Simulation summary

[r2SCAN+rVV10] Ge (110) covered by V8N (110), lattice match 2: closest atomic contact across the interface = 2.37 angstrom, interfacial dipole = -0.653 eV